DFT results

r2SCAN+rVV10 predicts that Hf₂O₃Te (Pcca) has an exfoliation energy of 23.4 meV/Å².
r2SCAN+U+rVV10 gives MnSnCl₄ (Pmn2₁) an exfoliation energy of 16.3 meV/Å², an exfoliation energy of 98 meV/atom, an exfoliation energy without relaxing the layer of 19.7 meV/Å² and a layer ionisation energy of 6.99 eV.
r2SCAN+rVV10 predicts that Ho(NO₃)₃ (P2₁/c) (remark: 4f levels left out) has an exfoliation energy of 15.6 meV/Å², an exfoliation energy of 17 meV/atom, a layer ionisation energy of 8.61 eV, a layer electron affinity of 4.69 eV and a layer thickness between outermost nuclei of 9.56 Å.